Computed values

formula; symmetry; theory; remark; result
tetragonal Ru₃Ga; I4/mmm, #139; LDA; -; "conventional cell volume 106.0 Å³; number of formula units Z 2; volume per atom 13.25 Å³"
monoclinic Cu₂Mn₂GeS₅; C2, #5; r2SCAN; -; "unit-cell volume (20 atoms) 387.4 Å³; volume per atom 19.37 Å³"
orthorhombic Hf₂ZrGeO₈; Pmm2, #25; LDA; -; unit-cell volume (12 atoms) 125.3 Å³
Tb5NiPb3; P63/mcm; r2SCAN; -; "volume of the unit cell 488.0 Å³; number of formula units Z 2"
cubic SrBaHf₂O₆; Fm3̄m, #225; SevenNet-l3i5 (machine-learned potential); -; "cell volume 581.1 Å³; number of atoms in the cell 40"
monoclinic GeV₂Se₅; P2₁/m, #11; r2SCAN+rVV10; -; volume of the unit cell (Z = 2) 346.6 Å³
zinc-blende SiGe; F-43m; GFN1-xTB (tight binding); -; "volume of the conventional unit cell 185.2 Å³; number of atoms in the cell 8"
ZnSe; -; PBEsol; -; "volume of the conventional unit cell 183.7 Å³; number of atoms in the cell 8; volume per atom 22.97 Å³"
orthorhombic CdSnAs₂; Fdd2, #43; SevenNet-l3i5 (machine-learned potential); -; unit-cell volume (Z = 8) 943.7 Å³
hexagonal KZnP; P6̄m2, #187; r2SCAN; -; "conventional cell volume (3 atoms) 72.78 Å³; volume per atom 24.26 Å³"
tetragonal SnSe; I4/mmm, #139; r2SCAN+rVV10; -; cell volume (Z = 4) 228.1 Å³
tetragonal Ta₆AlBi; P4mm, #99; PBEsol; -; unit cell volume (Z = 3) 460.3 Å³
ThPdBi; P-62m; r2SCAN+rVV10; -; conventional cell volume (Z = 3) 225.9 Å³
hexagonal ZrC; P6₃/mmc, #194; r2SCAN+rVV10; -; volume of the unit cell (4 atoms) 51.89 Å³
KLaZr2O6; Amm2; PBEsol; -; "unit cell volume 280.6 Å³; number of formula units Z 2"
monoclinic InGaAl₂O₆; Cm, #8; MACE-MPA-0 (machine-learned potential); -; cell volume (20 atoms) 225.6 Å³
monoclinic Na₂CoSnO₄; C2/m, #12; PBEsol; -; "volume of the conventional unit cell 183.4 Å³; number of formula units Z 2"
rhombohedral Li₂MnF₆; R32, #155; r2SCAN; -; "volume of the conventional unit cell (hexagonal axes) 2545 Å³; number of formula units Z 9"
LaAg7O12; Im-3; SevenNet-l3i5 (machine-learned potential); -; unit cell volume (Z = 2) 516.9 Å³
tetragonal SnGe₃C₆; I4̄m2, #119; HSE06; -; "unit cell volume 226.8 Å³; number of atoms in the cell 20"
rhombohedral Na₂CaSb₄O₁₂; R3̄, #148; r2SCAN; -; "volume of the conventional unit cell (hexagonal axes, 57 atoms) 750.7 Å³; volume per atom 13.17 Å³"
LiCuO2; P21/c; r2SCAN+U; -; "cell volume 583.0 Å³; number of atoms in the cell 64; volume per atom 9.110 Å³"
monoclinic HfSiO₄; P2₁, #4; MACE-MPA-0 (machine-learned potential); -; "unit cell volume (Z = 4) 490.2 Å³; volume per atom 20.42 Å³"
hexagonal Mg₃Rh₂NiIn₃; P6̄2m, #189; r2SCAN; -; "conventional cell volume 156.5 Å³; number of atoms in the cell 9"
L12 TiPt₃; Pm3̄m, #221; PBEsol; -; "cell volume 59.30 Å³; number of atoms in the cell 4; volume per atom 14.82 Å³"
monoclinic Y₂Au₆Al; C2/m, #12; r2SCAN; -; unit cell volume (18 atoms) 361.3 Å³
Si3C2Ge; P3m1; PBEsol; -; "unit cell volume 156.0 Å³; number of formula units Z 2"
rhombohedral In₅Al₂As₄P₃; R3m, #160; r2SCAN; -; volume of the unit cell (hexagonal axes, Z = 3) 1077 Å³
trigonal TeS; P3₂21, #154; r2SCAN+D4; -; "cell volume V 175.6 Å³; number of formula units Z 3"
monoclinic CsAcZnO₃; P2₁/m, #11; r2SCAN; -; cell volume (12 atoms) 265.1 Å³
cubic CaMgTl₂; Fm3̄m, #225; SevenNet-l3i5 (machine-learned potential); -; "cell volume V 431.0 Å³; number of formula units Z 4"
rhombohedral RuMn; R3̄m, #166; r2SCAN+rVV10; "not the ground state; doubtful"; "unit cell volume (hexagonal axes) 145.1 Å³; number of atoms in the cell 12; volume per atom 12.09 Å³"